First-principles data

When the barium cerium manganese oxide Ba2CeMnO5 (#36) is calculated with r2SCAN+U, the site magnetic moment (max.) is 3.96 μ_B, the μ_0M is 0.00 T and the energy of the lowest non-ferromagnetic order relative to the ferromagnetic state is -27 meV per magnetic atom.

We ran r2SCAN+rVV10 on TlHIBr (#160) and found that its average Bader charge of Tl is 0.64 e, its average Bader charge of H is 0.23 e, its average Bader charge of I is -0.50 e and its average Bader charge of Br is -0.38 e.